compound; symmetry; system; functional; remark; result
Mg3RhIn; Cmcm; (011) surface; r²SCAN; -; work function 3.44 eV
monoclinic Ag2PdP2O7; C2/c; -; r²SCAN+SOC; The undoped crystal's own electrons and holes change the coefficient by 10 μV/K or more up to 10¹⁸ per cm³ at 900 K, and the second set's often at heavier doping and lower temperature too. Those values hang on the gap, and on giving electrons and holes the same relaxation time. r2SCAN usually makes a gap too narrow. HSE06 gives these bands a gap of 3.13 eV; "undoped conductivity over relaxation time (best conducting, 900 K) 0.0013 ×10¹⁸ per Ω m s; undoped conductivity over relaxation time (second, 900 K) 0.00037 ×10¹⁸ per Ω m s; undoped conductivity over relaxation time (third, 900 K) 0.00021 ×10¹⁸ per Ω m s"
monoclinic Rb3TiBr7; Cm; -; r²SCAN+rVV10; -; "electrons per atom (filled shells, Rb 4p) 6.0; band centre from the valence band top (filled shells, Rb 4p) -9.48 eV; electrons per atom (filled shells, Ti 3d) 2.5; electrons per atom (filled shells, Br 4p) 5.5; band centre from the valence band top (filled shells, Br 4p) -1.43 eV"
cubic Cs2HgTe; Fm-3m; -; r²SCAN+rVV10; -; formation energy -0.94 eV/atom
LaOI on GaS; -; -; HSE06 with r²SCAN's spin-orbit shift; -; "computed lower sheet's gap 3.30 eV; computed upper sheet's gap 4.50 eV"
monoclinic Pb3Se2Cl2; C2/m; -; r²SCAN shifted to the HSE06 gap+SOC; -; "computed onset above band gap 0.02 eV; onset of direct absorption at 10 per μm 2.06 eV; direct absorption at 589 nm 14 per μm; efficiency of an ideal solar cell 0.5 μm thick by direct absorption 31.9 %"
Ag2Br13; P-1; -; r²SCAN+rVV10; -; "plasma frequency 1.93 eV; rms Fermi velocity 3.71 ×10⁵ m/s; resistivity times mean free path 51.3 ×10⁻¹⁶ Ω m²; lowest plasma frequency 0.29 eV; highest plasma frequency 3.12 eV; resistivity times mean free path along best axis 20.0 ×10⁻¹⁶ Ω m²"
2H delafossite AgAlO2; -; Eu_Ag; r²SCAN with HSE06 band edges; further charges may be stable; "zero phonon line (electron capture at charge +2) 1.65 eV; relaxation energy (electron capture at charge +2) 0.32 eV; mean phonon energy (electron capture at charge +2) 75 meV; lower bound on the Huang Rhys factor (electron capture at charge +2) 4.2; classical barrier to nonradiative capture (electron capture at charge +2) 1.39 eV; emission peak if radiative (electron capture at charge +2) 1.33 eV"
cubic PdPtZn2; Fm-3m; -; r²SCAN; -; "permittivity at 633 nm (ε1) -5.9; permittivity at 633 nm (ε2) 10"
non-crystalline Nb20.6Si6.5Ta2.4O70.5; -; -; r²SCAN with HSE06's shift; a learned potential made the glass; "computed Tauc gap 4.318 eV; refractive index at 633 nm 2.042"
tetragonal BaCuAsS4; I-4; -; r²SCAN+rVV10; -; "hole mass (in the ab plane) 2.1 m_e; hole mass (along c) 1.2 m_e"
a-ZrAlCu (atomic ratio Zr:Al:Cu = 63:22:15); -; -; r²SCAN; "a learned potential made the glass; this method failed its lab check"; "total thermal conductivity at 300 K 4.73 W/(m K); electronic thermal conductivity at 300 K 4.20 W/(m K); vibrational thermal conductivity at 300 K 0.53 W/(m K)"